Simulation summary

compound & symmetry & theory & unit-cell volume (Z = 4) [Å³] \\
\hline
KNaFe₂F₇ & Imm2 & PBE+U & 631.0 \\